Simulation summary

At the DFT-r2SCAN level, a (010)-oriented Na<sub>3</sub>NbS<sub>4</sub> surface (space group No. 43) (terminated by S over NaS<sub>3</sub> and, on the other side, terminated by S over S, S and Na) shows a mean surface energy of 0.28 J/m², a filled surface states above valence top of 0.28 eV and a mean tensile surface stress averaged over directions of 0.3 N/m.
At the r2SCAN+U level, Cu2Cl3 (space group Cc) shows a mean Bader basin volume (Cu) of 13.8 Å³ and a mean Bader basin volume (Cl) of 27.1 Å³.
At the DFT-r2SCAN level, Sc<sub>3</sub>MgCo (space group No. 11) shows a shear modulus of 23.4 GPa, a Young's modulus of 61.4 GPa, a Poisson ratio of 0.31, a density of 3.36 g/cm³, a hydrostatic bulk modulus of 53.7 GPa and a universal anisotropy index of 2.0.
At the DFT-r2SCAN level, MgIrSn (space group No. 129) shows a volume of 19.5 Å³ per atom.